Simulation summary

compound  symmetry  method  remark  result
Ca6Mg5Sn intermetallic  Cmmm, No. 65  r2SCAN  -  unit-cell volume (Z = 2) 727.9 Å³
Ni3PdS4 (nickel palladium sulfide)  P42/m, No. 84  PBE  -  unit cell volume (16 atoms) 246.1 Å³; volume per atom 15.38 Å³
L12 NiPd3  -  r2SCAN  doubtful  unit cell volume 56.23 Å³; number of formula units Z 1
GaTeCl  Pnnm, No. 58  PBE+D3(BJ)  -  unit cell volume (Z = 4) 342.8 Å³